Calculated properties

With r2SCAN, we obtain for Ir3Ta2Mg [P4/mmm, #123] an average volume per atom of 16 Å³ per atom.

With vdW-DF2, we obtain for Sn2Zr2Se7Te [Pm] a DOS near E_F (about ±0.4 eV) of 0.312 states/eV per atom.

Calculations on MoSiGe [P3_212, #153] (-0.75% biaxial strain in the (0001) plane) with HISS yield a calculated bandgap of 0.6 eV.

With GW (G0W0@r2SCAN), we obtain for Ti2La2SiO9 [C2/m, #12] a calculated bandgap of 4.8 eV.

Calculations on Ag2ScAlSe4 [Pmn21] with r2SCAN+rVV10 yield an EFG V_zz (Al) of 0.38 ×10²¹ V/m², an EFG asymmetry (Al) of 0.67, an unsigned quadrupole coupling constant (QCC) of Al of 1.34 MHz and an Al NQR frequency ν_NQR (highest line) of 0.375 MHz.

Calculations on MoV3NbHf [R3m, #160] with r2SCAN yield a magnetic moment per atom of 0.0 Bohr magnetons per atom.

Calculations on Sr2LaBiO6 [R-3] with r2SCAN shifted to the HSE06 gap yield a refractive index extrapolated to infinite wavelength of 1.98, an optical permittivity ε_opt of 3.92, an index of refraction at 589 nm of 2.03, a zero-frequency electronic birefringence Δn(0) of 0.031, a birefringence (λ = 589 nm) of 0.033 and an Abbe's number of 24.

With r2SCAN, we obtain for PuBiLi2O6 [R-3, #148] an energy above hull (E_hull) of 42 meV per atom, a cohesive energy of 4.65 eV/atom, a ρ of 7.24 g/cm³ and a formation energy E_f calculated with spin–orbit coupling (SOC) of -2.083 eV/atom.

Calculations on C32H28CaO14PbS4 [C2/m, #12] with r2SCAN+rVV10 yield an exfoliation energy per unit area of 24.6 meV/Å², an energy of exfoliation of 22 meV per atom and a monolayer ionization energy of 7.42 eV.

With HSE06 + SOC, we obtain for hole carriers in BiTlS2 [R-3m, #166] a (S²σ/τ)_max at T = 300 K subject to abs(S) ≥ 100 μV/K of 1.4 ×10¹⁰ W/(m K² s) and a (S²σ/τ)_max at T = 600 K subject to abs(S) ≥ 100 μV/K of 36 ×10¹⁰ W/(m K² s).

With GW (G0W0@r2SCAN), we obtain for GeSbTe3 [R-3, #148] a calculated direct band gap of 0.58 eV, a QP renormalization factor Z_VBM of 0.75, a QP renormalization factor Z_CBM of 0.76, a calculated energy gap including spin-orbit interaction of 0.41 eV and a calculated direct band gap with SOC of 0.41 eV.

With HSE06, we obtain for V4MnNiO12 [C2, #5] a calculated direct band gap of 2.75 eV.